trigonal Cu3In5Al (P3m1) was studied in PBEsol, where its unit cell volume equals 175.4 Å³ and its number of atoms in the cell equals 9.
CaMgSn2O6 (R3) was studied in PBEsol, where its cell volume (hexagonal axes) equals 368.3 Å³, its number of formula units Z equals 3 and its volume per atom equals 12.28 Å³.
CaAcV2O6 (Pmn21) was studied in r2SCAN, where its cell volume V equals 233.4 Å³, its number of formula units Z equals 2 and its volume per atom equals 11.67 Å³.
Within rSCAN, cubic LaAgZn2 (Fm-3m) is found to have a volume of the conventional unit cell (Z = 4) of 331.0 Å³ and a volume per atom of 20.69 Å³.
cubic Ni8PdS8 (Fm-3m) was studied in r2SCAN, where its conventional cell volume (Z = 4) equals 1036 Å³.
Within r2SCAN, trigonal K2Mg3Mo6O16 (P-3m1) is found to have a conventional cell volume of 341.0 Å³, a number of formula units Z of 1 and a volume per atom of 12.63 Å³.
triclinic Ca2SiGe3O10 (P-1) was studied in r2SCAN, where its unit-cell volume equals 175.1 Å³ and its number of atoms in the cell equals 16.
GeSi3 (P-3m1) was studied in LDA, where its volume of the unit cell equals 160.4 Å³ and its number of formula units Z equals 2.
Cd2SiO4 (Fddd) was studied in HSE06+D3, where its volume of the conventional unit cell equals 686.6 Å³ and its number of atoms in the cell equals 56.
Within r2SCAN, cubic ThPt (Pm-3m) is found to have a unit cell volume of 47.60 Å³ and a number of atoms in the cell of 2.
Within rev-vdW-DF2, Cu2Ge2Se3Te (Pm) is found to have a unit cell volume of 162.9 Å³ and a number of formula units Z of 1.
Within r2SCAN, cubic Pd2NbAl (Fm-3m) is found to have a cell volume V of 251.0 Å³, a number of formula units Z of 4 and a volume per atom of 15.69 Å³.